crystal; space group; method; remark; result
Bi4Ru6O19; P1; r2SCAN meta-GGA; -; "calculated hydrostatic deformation potential of the lowest direct gap (dE/d ln V) 0.70 eV; log-log slope of magnetic moment versus volume 1.57; bulk modulus of elasticity 80.7 GPa"
NiMn2V3(PO4)6; R3; r2SCAN+U; -; "calculated hydrostatic deformation potential of the lowest direct gap (dE/d ln V) -0.08 eV; log-log slope of magnetic moment versus volume 0.14; bulk modulus of elasticity 135 GPa"
NaTa3O8; Ibam; r2SCAN meta-GGA; -; "calculated hydrostatic deformation potential of the lowest direct gap (dE/d ln V) -2.14 eV; bulk modulus of elasticity 213 GPa"
ZnNiP2O7; P-1; r2SCAN+U; -; "calculated hydrostatic deformation potential of the lowest direct gap (dE/d ln V) -4.90 eV; log-log slope of magnetic moment versus volume -0.02; bulk modulus of elasticity 78.7 GPa"
LiEr2(SO4)2F3; Pbcn; r2SCAN meta-GGA; 4f levels left out; "calculated hydrostatic deformation potential of the lowest direct gap (dE/d ln V) -3.90 eV; bulk modulus of elasticity 87.2 GPa"
CsGa3; I-4m2; r2SCAN meta-GGA; -; "calculated hydrostatic deformation potential of the lowest direct gap (dE/d ln V) -2.41 eV; bulk modulus of elasticity 35.5 GPa"
La2NiPdO6; C2/m; r2SCAN+U; -; "calculated hydrostatic deformation potential of the lowest direct gap (dE/d ln V) -2.81 eV; log-log slope of magnetic moment versus volume 0.18; bulk modulus of elasticity 166 GPa"